First-principles data

vdW-DF3-opt2 predicts that RhGe₂ (Fm-3m) has a unit-cell volume of 204.6 Å³ and a number of formula units Z of 4.
PBEsol gives SiSn (Pmma) a unit-cell volume of 108.4 Å³ and a number of formula units Z of 2.
r²SCAN gives LiSc3Rh4 (Im-3m) a unit-cell volume of 248.8 Å³, a number of formula units Z of 2 and a volume per atom of 15.55 Å³.
vdW-DF2 predicts that RbKPdBr3Cl (Pm) has a unit-cell volume of 249.9 Å³ and a number of atoms in the cell of 7.
vdW-DF-C09 predicts that SnFBr (P4/nmm) has a unit-cell volume of 127.0 Å³ and a number of formula units Z of 2.
rVV10 predicts that NS₂O (P-1) has a unit-cell volume (Z = 4) of 292.2 Å³.
r²SCAN+rVV10 gives NaCu₃Te₂ (R3m) a unit-cell volume (hexagonal axes, Z = 3) of 380.3 Å³.
PBEsol gives MoGaB₄ (P6/mmm) a unit-cell volume (Z = 1) of 56.12 Å³.